With r2SCAN + spin-orbit coupling, we obtain for Cu1 Pb1 Sm1 (P63mc) (remark: The undoped crystal's own electrons and holes change the coefficient by 10 μV/K or more up to 10²⁰ per cm³ at 300 K, up to 10²⁰ at 600 K and up to 10²¹ at 900 K, and the second set's often at heavier doping and lower temperature too. Those values, of which some even have their sign reversed, hang on the overlap, and on giving electrons and holes the same relaxation time. r2SCAN can close a real gap. In the DFT code and without spin-orbit coupling, HSE06 gives these bands no gap) an undoped thermopower S at 300 K with relaxation time inversely proportional to the DOS of 23 μV K⁻¹, an undoped thermopower S at 600 K with relaxation time inversely proportional to the DOS of 49 μV K⁻¹ and an undoped thermopower S at 900 K with relaxation time inversely proportional to the DOS of 44 μV K⁻¹. Calculations on N2 S1 Sr4 (Cmcm) with r2SCAN + spin-orbit coupling (remark: The undoped crystal's own electrons and holes change the coefficient by 10 μV/K or more up to 10¹⁹ per cm³ at 900 K, and the second set's often at heavier doping and lower temperature too. Those values, of which some even have their sign reversed, hang on the gap, and on giving electrons and holes the same relaxation time. r2SCAN usually makes a gap too narrow. HSE06 gives these bands a gap of 1.32 eV) yield an undoped thermopower S at 600 K with relaxation time inversely proportional to the DOS of -719 μV K⁻¹ and an undoped thermopower S at 900 K with relaxation time inversely proportional to the DOS of -475 μV K⁻¹. Calculations on Na3As (P63/mmc) with r2SCAN + spin-orbit coupling (remark: The undoped crystal's own electrons and holes change the coefficient by 10 μV/K or more up to 10¹⁸ per cm³ at 600 K and up to 10¹⁹ at 900 K, and the second set's often at heavier doping and lower temperature too. Those values, of which some even have their sign reversed, hang on the gap, and on giving electrons and holes the same relaxation time. r2SCAN usually makes a gap too narrow. HSE06 gives these bands a gap of 0.66 eV) yield an undoped thermopower S at 600 K with relaxation time inversely proportional to the DOS of -464 μV K⁻¹ and an undoped thermopower S at 900 K with relaxation time inversely proportional to the DOS of -288 μV K⁻¹. With r2SCAN + spin-orbit coupling, we obtain for pilsenite (Bi4Te3) (R-3m) (remark: The undoped crystal's own electrons and holes change the coefficient by 10 μV/K or more up to 10¹⁹ per cm³ at 300 K, up to 10²⁰ at 600 K and up to 10²⁰ at 900 K, and the second set's often at heavier doping and lower temperature too. Those values, of which some even have their sign reversed, hang on the overlap, and on giving electrons and holes the same relaxation time. r2SCAN can close a real gap) an undoped thermopower S at 300 K with relaxation time inversely proportional to the DOS of -59 μV K⁻¹, an undoped thermopower S at 600 K with relaxation time inversely proportional to the DOS of -39 μV K⁻¹ and an undoped thermopower S at 900 K with relaxation time inversely proportional to the DOS of -27 μV K⁻¹. With HSE06 + spin-orbit coupling, we obtain for laitakarite (Bi4Se3) (R-3m) an undoped thermopower S at 300 K with relaxation time inversely proportional to the DOS of 11 μV K⁻¹ and an undoped thermopower S at 600 K with relaxation time inversely proportional to the DOS of 16 μV K⁻¹. With r2SCAN + spin-orbit coupling, we obtain for hexagonal trisodium phosphide (P63/mmc) (remark: The undoped crystal's own electrons and holes change the coefficient by 10 μV/K or more up to 10¹⁸ per cm³ at 900 K, and the second set's often at heavier doping and lower temperature too. Those values hang on the gap, and on giving electrons and holes the same relaxation time. r2SCAN usually makes a gap too narrow. HSE06 gives these bands a gap of 1.08 eV) an undoped thermopower S at 600 K with relaxation time inversely proportional to the DOS of -752 μV K⁻¹ and an undoped thermopower S at 900 K with relaxation time inversely proportional to the DOS of -476 μV K⁻¹. Calculations on ordered Ga0.25Al0.75As (P-43m) with HSE06 + spin-orbit coupling yield an undoped thermopower S at 900 K with relaxation time inversely proportional to the DOS of -903 μV K⁻¹. With r2SCAN + spin-orbit coupling, we obtain for Cd1 Cu2 S2 Se2 Sn1 (Fmm2) (remark: The undoped crystal's own electrons and holes change the coefficient by 10 μV/K or more up to 10¹⁸ per cm³ at 300 K, up to 10¹⁹ at 600 K and up to 10²⁰ at 900 K, and the second set's often at heavier doping and lower temperature too. Those values, of which some even have their sign reversed, hang on the gap, and on giving electrons and holes the same relaxation time. r2SCAN usually makes a gap too narrow. HSE06 gives these bands a gap of 0.82 eV) an undoped thermopower S at 300 K with relaxation time inversely proportional to the DOS of -272 μV K⁻¹, an undoped thermopower S at 600 K with relaxation time inversely proportional to the DOS of -128 μV K⁻¹ and an undoped thermopower S at 900 K with relaxation time inversely proportional to the DOS of -88 μV K⁻¹. Calculations on Cd1 Cu1 Ga1 S3 (Cm) with HSE06 + spin-orbit coupling yield an undoped thermopower S at 900 K with relaxation time inversely proportional to the DOS of -774 μV K⁻¹. With r2SCAN + spin-orbit coupling, we obtain for Cu2 Hg1 In2 S5 (Cm) (remark: The undoped crystal's own electrons and holes change the coefficient by 10 μV/K or more up to 10¹⁹ per cm³ at 300 K, up to 10²⁰ at 600 K and up to 10²⁰ at 900 K, and the second set's often at heavier doping and lower temperature too. Those values, of which some even have their sign reversed, hang on the gap, and on giving electrons and holes the same relaxation time. r2SCAN can close a real gap) an undoped thermopower S at 300 K with relaxation time inversely proportional to the DOS of -45 μV K⁻¹, an undoped thermopower S at 600 K with relaxation time inversely proportional to the DOS of -40 μV K⁻¹ and an undoped thermopower S at 900 K with relaxation time inversely proportional to the DOS of -39 μV K⁻¹. With r2SCAN + spin-orbit coupling, we obtain for ordered ZnTe0.5Se0.5 (P3m1) (remark: The undoped crystal's own electrons and holes change the coefficient by 10 μV/K or more up to 10¹⁸ per cm³ at 900 K, and the second set's often at heavier doping and lower temperature too. Those values hang on the gap, and on giving electrons and holes the same relaxation time. r2SCAN usually makes a gap too narrow. HSE06 gives these bands a gap of 1.21 eV) an undoped thermopower S at 600 K with relaxation time inversely proportional to the DOS of -634 μV K⁻¹ and an undoped thermopower S at 900 K with relaxation time inversely proportional to the DOS of -443 μV K⁻¹. With r2SCAN + spin-orbit coupling, we obtain for In2 Se4 Yb1 (Cccm) (remark: The undoped crystal's own electrons and holes change the coefficient by 10 μV/K or more up to 10²¹ per cm³ at 300 K, up to 10²¹ at 600 K and up to 10²¹ at 900 K, and the second set's often at heavier doping and lower temperature too. Those values, of which some even have their sign reversed, hang on the overlap, and on giving electrons and holes the same relaxation time. r2SCAN can close a real gap. HSE06 gives these bands a gap of 0.88 eV; The holes are so heavy that they may hop rather than move in bands, which the calculation assumes) an undoped thermopower S at 300 K with relaxation time inversely proportional to the DOS of -92 μV K⁻¹, an undoped thermopower S at 600 K with relaxation time inversely proportional to the DOS of -81 μV K⁻¹ and an undoped thermopower S at 900 K with relaxation time inversely proportional to the DOS of -66 μV K⁻¹. With r2SCAN + spin-orbit coupling, we obtain for Bi1 Sb7 Te12 (C2/m) (remark: The undoped crystal's own electrons and holes change the coefficient by 10 μV/K or more up to 10¹⁸ per cm³ at 300 K, up to 10¹⁹ at 600 K and up to 10²⁰ at 900 K, and the second set's often at heavier doping and lower temperature too. Those values hang on the gap, and on giving electrons and holes the same relaxation time. r2SCAN usually makes a gap too narrow. In the DFT code and without spin-orbit coupling, HSE06 gives these bands a gap of 0.48 eV) an undoped thermopower S at 300 K with relaxation time inversely proportional to the DOS of -169 μV K⁻¹, an undoped thermopower S at 600 K with relaxation time inversely proportional to the DOS of -88 μV K⁻¹ and an undoped thermopower S at 900 K with relaxation time inversely proportional to the DOS of -63 μV K⁻¹. With HSE06 + spin-orbit coupling, we obtain for Al1 Cu2 In1 S2 Se2 (P1) an undoped thermopower S at 900 K with relaxation time inversely proportional to the DOS of -944 μV K⁻¹. Calculations on Ag2Te (disilver telluride) (P212121) with r2SCAN + spin-orbit coupling (remark: The undoped crystal's own electrons and holes change the coefficient by 10 μV/K or more up to 10²⁰ per cm³ at 300 K, up to 10²⁰ at 600 K and up to 10²⁰ at 900 K, and the second set's often at heavier doping and lower temperature too. Those values, of which some even have their sign reversed, hang on the overlap, and on giving electrons and holes the same relaxation time. r2SCAN can close a real gap. HSE06 gives these bands no gap) yield an undoped thermopower S at 300 K with relaxation time inversely proportional to the DOS of -37 μV K⁻¹, an undoped thermopower S at 600 K with relaxation time inversely proportional to the DOS of -55 μV K⁻¹ and an undoped thermopower S at 900 K with relaxation time inversely proportional to the DOS of -57 μV K⁻¹. Calculations on tetragonal Cu3AsS4 with HSE06 + spin-orbit coupling yield an undoped thermopower S at 600 K with relaxation time inversely proportional to the DOS of -416 μV K⁻¹ and an undoped thermopower S at 900 K with relaxation time inversely proportional to the DOS of -251 μV K⁻¹. With r2SCAN + spin-orbit coupling, we obtain for P2 Sr1 (P21/c) (remark: The undoped crystal's own electrons and holes change the coefficient by 10 μV/K or more up to 10¹⁸ per cm³ at 900 K, and the second set's often at heavier doping and lower temperature too. Those values hang on the gap, and on giving electrons and holes the same relaxation time. r2SCAN usually makes a gap too narrow. HSE06 gives these bands a gap of 1.44 eV) an undoped thermopower S at 600 K with relaxation time inversely proportional to the DOS of -578 μV K⁻¹ and an undoped thermopower S at 900 K with relaxation time inversely proportional to the DOS of -353 μV K⁻¹. Calculations on BeZnSn2As4 (I-4) with HSE06 + spin-orbit coupling yield an undoped thermopower S at 600 K with relaxation time inversely proportional to the DOS of -726 μV K⁻¹ and an undoped thermopower S at 900 K with relaxation time inversely proportional to the DOS of -414 μV K⁻¹. Calculations on MnAlSi (Pnma) with r2SCAN + spin-orbit coupling (remark: The undoped crystal's own electrons and holes change the coefficient by 10 μV/K or more up to 10¹⁸ per cm³ at 600 K and up to 10¹⁹ at 900 K, and the second set's often at heavier doping and lower temperature too. Those values, of which some even have their sign reversed, hang on the gap, and on giving electrons and holes the same relaxation time) yield an undoped thermopower S at 600 K with relaxation time inversely proportional to the DOS of 209 μV K⁻¹ and an undoped thermopower S at 900 K with relaxation time inversely proportional to the DOS of 112 μV K⁻¹. Calculations on GaAlAsP (R3m) with r2SCAN + spin-orbit coupling yield an undoped thermopower S at 900 K with relaxation time inversely proportional to the DOS of -320 μV K⁻¹. With r2SCAN + spin-orbit coupling, we obtain for cubic germanium(II) selenide (remark: The undoped crystal's own electrons and holes change the coefficient by 10 μV/K or more up to 10¹⁸ per cm³ at 300 K, up to 10¹⁹ at 600 K and up to 10¹⁹ at 900 K, and the second set's often at heavier doping and lower temperature too. Those values hang on the gap, and on giving electrons and holes the same relaxation time. r2SCAN usually makes a gap too narrow. HSE06 gives these bands a gap of 0.14 eV) an undoped thermopower S at 300 K with relaxation time inversely proportional to the DOS of 110 μV K⁻¹, an undoped thermopower S at 600 K with relaxation time inversely proportional to the DOS of 82 μV K⁻¹ and an undoped thermopower S at 900 K with relaxation time inversely proportional to the DOS of 68 μV K⁻¹. With r2SCAN + spin-orbit coupling, we obtain for As3 P1 Sn2 Zn2 (C2) (remark: The undoped crystal's own electrons and holes change the coefficient by 10 μV/K or more up to 10¹⁸ per cm³ at 600 K and up to 10¹⁹ at 900 K, and the second set's often at heavier doping and lower temperature too. Those values hang on the gap, and on giving electrons and holes the same relaxation time. r2SCAN usually makes a gap too narrow. HSE06 gives these bands a gap of 0.95 eV) an undoped thermopower S at 300 K with relaxation time inversely proportional to the DOS of -872 μV K⁻¹, an undoped thermopower S at 600 K with relaxation time inversely proportional to the DOS of -422 μV K⁻¹ and an undoped thermopower S at 900 K with relaxation time inversely proportional to the DOS of -273 μV K⁻¹. With r2SCAN + spin-orbit coupling, we obtain for KPrPdO3 (C2/m) (remark: The undoped crystal's own electrons and holes change the coefficient by 10 μV/K or more up to 10¹⁸ per cm³ at 600 K and up to 10²⁰ at 900 K, and the second set's often at heavier doping and lower temperature too. Those values, of which some even have their sign reversed, hang on the gap, and on giving electrons and holes the same relaxation time. r2SCAN usually makes a gap too narrow. In the DFT code and without spin-orbit coupling, HSE06 gives these bands a gap of 2.33 eV) an undoped thermopower S at 600 K with relaxation time inversely proportional to the DOS of -716 μV K⁻¹ and an undoped thermopower S at 900 K with relaxation time inversely proportional to the DOS of -503 μV K⁻¹. Calculations on Mg6Bi2AsN (Fm-3m) with r2SCAN + spin-orbit coupling (remark: The undoped crystal's own electrons and holes change the coefficient by 10 μV/K or more up to 10¹⁸ per cm³ at 600 K and up to 10¹⁹ at 900 K, and the second set's often at heavier doping and lower temperature too. Those values, of which some even have their sign reversed, hang on the gap, and on giving electrons and holes the same relaxation time. r2SCAN usually makes a gap too narrow. HSE06 gives these bands a gap of 0.39 eV) yield an undoped thermopower S at 300 K with relaxation time inversely proportional to the DOS of -526 μV K⁻¹, an undoped thermopower S at 600 K with relaxation time inversely proportional to the DOS of -247 μV K⁻¹ and an undoped thermopower S at 900 K with relaxation time inversely proportional to the DOS of -163 μV K⁻¹. Calculations on Ag9BS6 (P1) with HSE06 + spin-orbit coupling yield an undoped thermopower S at 900 K with relaxation time inversely proportional to the DOS of -622 μV K⁻¹. With HSE06 + spin-orbit coupling, we obtain for As1 Ba2 Bi1 Ca2 O1 (I4mm) an undoped thermopower S at 300 K with relaxation time inversely proportional to the DOS of -233 μV K⁻¹, an undoped thermopower S at 600 K with relaxation time inversely proportional to the DOS of -136 μV K⁻¹ and an undoped thermopower S at 900 K with relaxation time inversely proportional to the DOS of -84 μV K⁻¹. Calculations on ordered Hg0.5Zn0.5Te (Pmn21) with HSE06 + spin-orbit coupling yield an undoped thermopower S at 600 K with relaxation time inversely proportional to the DOS of -612 μV K⁻¹ and an undoped thermopower S at 900 K with relaxation time inversely proportional to the DOS of -410 μV K⁻¹. With HSE06 + spin-orbit coupling, we obtain for P3 Sr1 (C2/m) an undoped thermopower S at 600 K with relaxation time inversely proportional to the DOS of -617 μV K⁻¹ and an undoped thermopower S at 900 K with relaxation time inversely proportional to the DOS of -380 μV K⁻¹. With r2SCAN + spin-orbit coupling, we obtain for As4 Se7 Sn1 (P-3m1) (remark: The undoped crystal's own electrons and holes change the coefficient by 10 μV/K or more up to 10¹⁸ per cm³ at 300 K, up to 10¹⁹ at 600 K and up to 10²⁰ at 900 K, and the second set's often at heavier doping and lower temperature too. Those values, of which some even have their sign reversed, hang on the gap, and on giving electrons and holes the same relaxation time. r2SCAN usually makes a gap too narrow. HSE06 gives these bands a gap of 0.42 eV) an undoped thermopower S at 300 K with relaxation time inversely proportional to the DOS of -491 μV K⁻¹, an undoped thermopower S at 600 K with relaxation time inversely proportional to the DOS of -243 μV K⁻¹ and an undoped thermopower S at 900 K with relaxation time inversely proportional to the DOS of -157 μV K⁻¹. Calculations on Ge1 S4 Sc2 (Pnma) with r2SCAN + spin-orbit coupling yield an undoped thermopower S at 900 K with relaxation time inversely proportional to the DOS of 408 μV K⁻¹. Calculations on O6 Pd1 Pt2 Sr1 (Cmmm) with HSE06 + spin-orbit coupling yield an undoped thermopower S at 900 K with relaxation time inversely proportional to the DOS of -648 μV K⁻¹. Calculations on O5 Pr2 S2 Ti2 (I4/mmm) with r2SCAN + spin-orbit coupling (remark: The undoped crystal's own electrons and holes change the coefficient by 10 μV/K or more up to 10¹⁸ per cm³ at 900 K, and the second set's often at heavier doping and lower temperature too. Those values hang on the gap, and on giving electrons and holes the same relaxation time. r2SCAN usually makes a gap too narrow. In the DFT code and without spin-orbit coupling, HSE06 gives these bands a gap of 2.05 eV) yield an undoped thermopower S at 600 K with relaxation time inversely proportional to the DOS of 358 μV K⁻¹ and an undoped thermopower S at 900 K with relaxation time inversely proportional to the DOS of 82 μV K⁻¹.